Calculated properties

Os$_4$CeP$_{12}$ in Im$\bar{3}$, #204
functional: HSE06
calculated min. direct gap: 1.15 eV
experimental value: optical gap = 0.3 eV (filled skutterudite, optical)